First-principles data

Task: estimate the HSE06 result for La on the Ba site in Ba<sub>3</sub>Sr<sub>4</sub>O<sub>7</sub> (Immm, #71) (site at 0 0 0, multiplicity 2, Wyckoff letter a).
Answer: charge-state transition level (+/0) referenced to the VBM 3.86 eV and charge-state transition level (+/0) under the CBM 0.00 eV

Q: What does Boltzmann equation in r2SCAN+U give for BaFeF4 (Cmc21)?
A: The mean relative phonon linewidth at 300 K (BTE, r2SCAN+U) is 9.57 %.

Task: estimate the r²SCAN result for LaAgO<sub>2</sub> (R-3m, #166).
Answer: max. principal κ<sub>L</sub> (300 K, BTE, r2SCAN) 9.24 W/(m·K)

Task: estimate the r2SCAN with HSE06 band edges result for As on the Se site in zinc blende BeSe (at the allowed chemical potentials that minimize its formation energy) (remark: further charges may be stable).
Answer: formation energy (E<sub>F</sub> = E<sub>g</sub>/2) 0.49 eV

Task: estimate the r2SCAN+rVV10 result for C<sub>10</sub>H<sub>8</sub>MnN<sub>14</sub> (P-1, #2).
Answer: elastic tensor component C<sub>44</sub> 4.7 GPa, elastic tensor component C<sub>55</sub> 9.2 GPa, elastic tensor component C<sub>66</sub> 3.4 GPa, elastic tensor component C<sub>14</sub> -2.0 GPa, elastic tensor component C<sub>15</sub> -1.1 GPa and elastic tensor component C<sub>16</sub> 2.1 GPa

Task: estimate the r2SCAN+rVV10 result for the orthorhombic LaRh(010)/fluorite-type NiSi<sub>2</sub>(110) interface.
Answer: work of interfacial separation 2.28 J/m2, shortest interatomic distance across the interface 2.46 angstrom and work function of LaRh minus that of NiSi<sub>2</sub> -2.04 eV

Task: estimate the PBEsol result for SnGe (F-43m).
Answer: unit cell dimension a 6.116 angstrom, theoretical density 5.555 g cm⁻³, average nearest-neighbor distance 2.648 angstrom, min. Ge–1NN distance 2.648 angstrom and distance from Ge to its farthest first-shell neighbor 2.648 angstrom

Q: What does r2SCAN+rVV10 give for Sb<sub>2</sub>Br<sub>9</sub> (P-3m1, #164)?
A: The enthalpy of formation is -0.36 eV atom⁻¹.

Task: estimate the r2SCAN+DMFT at 600 K with a fixed double counting, paramagnetic, with an assumed rate for phonons result for Cr23C6-type Fe<sub>23</sub>B<sub>6</sub> (Fm-3m, #225).
Answer: ρ<sub>DMFT</sub>(600 K) 85 uOhm cm and DFT+DMFT thermopower S(600 K) -1.8 uV/K

Task: estimate the HSE06 result for PaCl4F (I4/m).
Answer: theoretical VBM–CBM gap 3.98 eV

Task: estimate the PBEsol result for half-Heusler TiCoAs.
Answer: bulk modulus K 181 GPa

Q: What does HSE06 with spin–orbit coupling give for electron carriers in ordered ZnTe<sub>0.5</sub>S<sub>0.5</sub> (Cm, #8)?
A: The thermoelectric power at 600 K and a carrier density of 1e+18 cm⁻³ is -355 uV/K, the thermoelectric power at 600 K and a carrier density of 1e+19 cm⁻³ is -171 uV/K and the thermoelectric power at 600 K and a carrier density of 1e+20 cm⁻³ is -60 uV/K.

Task: estimate the r2SCAN+rVV10 and r2SCAN result for BaCaAs2 (P-6m2).
Answer: average electronic dielectric constant 7.38

Task: estimate the r2SCAN+rVV10 result for Mn<sub>3</sub>AlTe<sub>6</sub> (Pm, #6).
Answer: G-modulus 11.6 GPa, modulus of elasticity 30.8 GPa, transverse contraction ratio 0.33, theoretical density 5.63 g cm⁻³, K 29.5 GPa and A<sub>U</sub> 2.5

Task: estimate the r²SCAN result for Ru<sub>2</sub>ZrSi (Fm-3m, #225) (at a temperature of 600 K).
Answer: ω at 50% κ<sub>ph</sub> accumulation 141 cm^-1 and ω at 90% κ<sub>ph</sub> accumulation 225 cm^-1

Task: estimate the SevenNet-0 (machine-learned potential) result for La<sub>2</sub>OsCuSi<sub>4</sub> (Amm2, #38).
Answer: lowest zone-centre optic mode frequency (negative when imaginary) 55.61 cm^-1

Q: What does r2SCAN with HSE06 band edges give for Mg on the Cu site in CuHg<sub>2</sub>AlS<sub>4</sub> (I-4, #82) (at the allowed chemical potentials that minimize its formation energy)?
A: The defect formation energy of the +1 charge state for E<sub>F</sub> at the valence band edge is -0.74 eV and the defect formation energy of the 0 charge state for E<sub>F</sub> at the valence band edge is 0.58 eV.

Q: What does r²SCAN give for YTi<sub>2</sub>Pt<sub>2</sub> (I4/mmm, #139)?
A: The Y 4d projected DOS at the Fermi level (states/eV per Y atom) is 1.10, the Ti 3d projected DOS at the Fermi level (states/eV per Ti atom) is 0.75 and the Pt 5d projected DOS at the Fermi level (states/eV per Pt atom) is 0.13.

Q: What does PBEsol give for TiCu<sub>2</sub>Zn (P4/mmm, #123)?
A: The lowest zone-centre optic mode frequency (negative when imaginary) is 140.6 cm^-1.

Task: estimate the r²SCAN result for Sc3Pd2Zn9 (Immm).
Answer: spectral width of the indefinite-permittivity range 0.00 eV and mean imaginary part of the interband dielectric function from 800 to 2500 nm 48

Q: What does r²SCAN give for LaPdAu11 (C2/m)?
A: The La 5d orbital occupancy per atom is 1.9, the centroid of the occupied La 5d PDOS (E<sub>F</sub> = 0) is -3.58 eV, the La 4f orbital occupancy per atom is 0.2, the centroid of the occupied La 4f PDOS (E<sub>F</sub> = 0) is -2.60 eV, the Pd 4d orbital occupancy per atom is 9.4 and the centroid of the occupied Pd 4d PDOS (E<sub>F</sub> = 0) is -2.64 eV.

Q: What does HSE06 give for Ga<sub>5</sub>N<sub>2</sub>Sb<sub>3</sub> (R3m, #160)?
A: The average volume per atom is 21.4 Å^3/atom.

Task: estimate the r²SCAN result for 119Sn Mössbauer spectroscopy of orthorhombic Cu<sub>4</sub>SnS<sub>4</sub>.
Answer: δ<sub>IS</sub> (Sn, rel. to CaSnO<sub>3</sub> or SnO<sub>2</sub>) 1.85 mm/s, QS(Sn) 0.14 mm/s, principal EFG component V<sub>zz</sub> at the Sn site -1.71 ×10²¹ V/m² and (V<sub>xx</sub> − V<sub>yy</sub>)/V<sub>zz</sub> at the Sn site 0.23

Q: What does r2SCAN+rVV10 give for Sc<sub>5</sub>Te<sub>6</sub> (C2/m, #12)?
A: The small-sphere absorption in water over the 400–700 nm range is 11 μm²/μm³ and the small-sphere absorption in water over the 700–1350 nm range is 16 μm²/μm³.